DFT results

* Sc$_{2}$Hf$_{3}$ZrC$_{4}$N$_{2}$ (space group #51): r2SCAN magnetic moment 0.00 μB/formula unit
* I$_{2}$O$_{5}$ (space group #14): r2SCAN+D4 magnetic moment 0.00 μB/formula unit
* Sc$_{3}$ZrN$_{4}$ (space group #221): r2SCAN magnetic moment 0.00 μB/formula unit
* Ba2Cu3O4I2 (space group I4/mmm): r2SCAN magnetic moment 0.92 μB/formula unit
* Yb$_{3}$Al$_{5}$O$_{12}$ (space group #230): HSE06 (remark: the magnetic order is undecided) magnetic moment 0.00 μB/formula unit
* Y$_{6}$Bi$_{2}$O$_{6}$Te (space group #139): r2SCAN magnetic moment 0.00 μB/formula unit
* Au$_{5}$BO$_{4}$ (space group #13): r2SCAN magnetic moment 0.00 μB/formula unit
* Al2CrO4 (space group Imma): r2SCAN magnetic moment 0.00 μB/formula unit
* BaIn$_{2}$As$_{2}$ (space group #194): PBE magnetic moment 0.00 μB/formula unit
* PbLa$_{2}$Br$_{2}$ (space group #164): r2SCAN+rVV10 magnetic moment 0.00 μB/formula unit
* Li$_{4}$Zn$_{3}$O$_{5}$ (space group #5): r2SCAN magnetic moment 0.00 μB/formula unit
* MoF$_{3}$ (space group #221): PBEsol (remark: other calculations of this phase find no net moment) magnetic moment 3.00 μB/formula unit
* Cr5(PO4)4 (space group P-1): r2SCAN+U magnetic moment 4.0 μB/formula unit
* V$_{3}$Co$_{20}$B$_{6}$ (space group #225): r2SCAN magnetic moment 21.51 μB/formula unit
* SbF3 (space group Ama2): optB86b-vdW magnetic moment 0.00 μB/formula unit
* NpOS (space group P4/nmm): HSE06 magnetic moment 3.0 μB/formula unit
* K$_{3}$PaV$_{2}$S$_{6}$ (space group #12): r2SCAN magnetic moment 0.00 μB/formula unit
* CaCo$_{4}$As$_{3}$ (space group #123): PBE magnetic moment 0.00 μB/formula unit
* GeCl$_{2}$ (space group #164): r2SCAN+D4 magnetic moment 0.00 μB/formula unit
* Pt$_{5}$PdCo$_{6}$ (space group #71): PBEsol (remark: another spin order may be lower) magnetic moment 13.36 μB/formula unit
* Sc$_{2}$HCl (space group #156): BEEF-vdW magnetic moment 0.00 μB/formula unit
* CdGa$_{4}$Sb$_{4}$S (space group #160): r2SCAN magnetic moment 0.00 μB/formula unit
* CsNaMnCl$_{4}$Br$_{2}$ (space group #119): revTPSS (remark: another spin order may be lower) magnetic moment 3.00 μB/formula unit
* MgMn$_{2}$NiP$_{2}$ (space group #115): r2SCAN magnetic moment 0.00 μB/formula unit
* ZnTiSb$_{2}$O$_{6}$ (space group #2): r2SCAN+rVV10 magnetic moment 0.00 μB/formula unit
* ScZrNiRu (space group #216): r2SCAN magnetic moment 0.00 μB/formula unit
* TaMoIr2Si2 (space group Pmc21): r2SCAN (remark: another spin order may be lower) magnetic moment 0.81 μB/formula unit
* FeOsAu3Al3 (space group P4mm): r2SCAN magnetic moment 0.00 μB/formula unit
* Cs2CrSnBr6 (space group P4/mmm): r2SCAN+rVV10 magnetic moment 0.00 μB/formula unit
* C6H4B2N2SeCl6 (space group C2/c): r2SCAN+rVV10 magnetic moment 0.00 μB/formula unit
* ZrTiCl$_{6}$ (space group #162): rev-vdW-DF2 (remark: another spin order may be lower) magnetic moment 0.57 μB/formula unit
* VMnC (space group #129): r2SCAN magnetic moment 0.00 μB/formula unit